DFT results

formula	symmetry	theory	result
TaCr3Al2C2	P3m1	MS-PBEl	volume of the unit cell 94.90 Å³; number of formula units Z 1
CsKPt3Se4	Cmme	r2SCAN+rVV10	volume of the unit cell 969.1 Å³; number of formula units Z 4
GaAl3N4	C2/m	DFT (PBEsol)	volume of the unit cell 137.0 Å³; number of formula units Z 2
Sr3CaO4	Pm-3m	OFR2	volume of the unit cell 129.6 Å³; number of formula units Z 1
InAl4As5	C222_1	r2SCAN+rVV10	volume of the unit cell 946.4 Å³; number of atoms in the cell 40; volume per atom 23.66 Å³
InGa2BP4	Cm	hybrid DFT (HSE06)	volume of the unit cell (16 atoms) 306.6 Å³; volume per atom 19.16 Å³
In5GaP3As3	Cm	DFT (PBEsol)	volume of the unit cell 619.7 Å³; number of atoms in the cell 24
PtPo	R-3m	r2SCAN+rVV10	volume of the unit cell (hexagonal axes) 297.7 Å³; number of formula units Z 6; volume per atom 24.81 Å³